We ran DFT (LDA) on Sm4MnNi3Si4 in Pm, no. 6 and found that its cell volume (Z = 1) is 197.4 Å³ and its volume per atom is 16.45 Å³.